According to linear response in r²SCAN, orthorhombic Sr3In2Ge (Cmcm) has an EPC constant λ (r2SCAN, SOC-corrected where applicable) of 0.29.